First-principles data

Q: What does r2SCAN+rVV10 give for Ca3SbP (Pmmn) (at 300 K)?
A: The cubic forces at classical thermal displacements percent of harmonic is 18, the four phonon percent of heat carrying phonons scattering is 19 and the tunnelling percent of conductivity is 11.

Task: estimate the r2SCAN+U result for monoclinic Li2CuCoF6 (P21/c).
Answer: field gradient Vzz (Li) -0.11 ×10²¹ V/m², field gradient's asymmetry (Li) 0.73, quadrupole coupling size (Li) 0.106 MHz, highest NQR line (Li) 0.058 MHz, field gradient Vzz (Cu) -19.9 ×10²¹ V/m² and field gradient's asymmetry (Cu) 0.17